DFT results

orthorhombic Ca3Au9Sb2 (Immm); r²SCAN; density of electronic states at ε_F 0.30 per eV per atom